DFT results

r2SCAN predicts that La₁₂ScCo₇ (No. 148) has a cell volume V (hexagonal axes) of 1678 Å³ and a number of formula units Z of 3.
SevenNet-l3i5 (machine-learned potential) predicts that Ta6CP5 (P2/m) has a unit cell volume of 185.6 Å³, a number of atoms in the cell of 12 and a volume per atom of 15.47 Å³.
r2SCAN predicts that Ru3Ir (Imm2) has a conventional cell volume (8 atoms) of 109.8 Å³.
LDA predicts that AlGeP (No. 156) has a conventional cell volume (Z = 2) of 125.4 Å³.
r2SCAN predicts that CaFe₂O₂S₂ (No. 14) has a conventional cell volume (14 atoms) of 253.7 Å³.
PBEsol gives Al4As3P (P-43m) a conventional cell volume of 178.2 Å³, a number of formula units Z of 1 and a volume per atom of 22.27 Å³.
r2SCAN predicts that MgCuAl₂ (No. 63) has a cell volume of 259.4 Å³, a number of formula units Z of 4 and a volume per atom of 16.21 Å³.
PET-OMat-S (machine-learned potential) predicts that MgCu5S6 (Cm) has a unit cell volume of 443.8 Å³ and a number of atoms in the cell of 24.
PET-MAD-S 1.6+D3(BJ) (machine-learned potential) predicts that RbSnAlF₆ (No. 1) (remark: doubtful) has a cell volume of 135.5 Å³ and a number of atoms in the cell of 9.
r2SCAN predicts that Sr₂Ca₂In₂N (No. 141) has a volume of the conventional unit cell (Z = 4) of 768.6 Å³.
MACE-MPA-0 (machine-learned potential) gives RbCuAg₂TeSe (No. 8) a volume of the conventional unit cell of 402.9 Å³ and a number of atoms in the cell of 12.
rVV10 predicts that Ca₃CdF₄Cl₄ (No. 6) has a volume of the unit cell (12 atoms) of 242.3 Å³.